First-principles data

We ran r²SCAN+rVV10 on Eu (europium) in Im-3m and found that its volume of the unit cell (2 atoms) is 83.42 Å³.